Simulation summary

Q: What does r²SCAN give for Zr5GaSn3 (P6_3/mcm)?
A: The pressure coefficient dω/dp of the highest optical phonon is 3.0 cm-1/GPa, the Grüneisen constant of the highest-frequency vibration is 1.40, the minimum mode Grüneisen parameter for frequencies at or above 50 cm-1 is 0.6 and the bulk modulus (K) is 114 GPa.

Q: What does r²SCAN give for Ca2PtGe3 (P6/mmm)?
A: The pressure coefficient dω/dp of the highest optical phonon is 5.3 cm-1/GPa, the Grüneisen constant of the highest-frequency vibration is 1.27, the minimum mode Grüneisen parameter for frequencies at or above 50 cm-1 is 0.5 and the bulk modulus (K) is 62 GPa.

Q: What does r²SCAN+rVV10 give for In2SbAs (I-42d)?
A: The pressure coefficient dω/dp of the highest optical phonon is 6.5 cm-1/GPa, the Grüneisen constant of the highest-frequency vibration is 1.56, the minimum mode Grüneisen parameter for frequencies at or above 50 cm-1 is -0.7 and the bulk modulus (K) is 52 GPa.

Q: What does r²SCAN give for Sr2ZnS3 (Pnma)?
A: The pressure coefficient dω/dp of the highest optical phonon is 5.4 cm-1/GPa, the Grüneisen constant of the highest-frequency vibration is 0.86, the minimum mode Grüneisen parameter for frequencies at or above 50 cm-1 is 0.8 and the bulk modulus (K) is 52 GPa.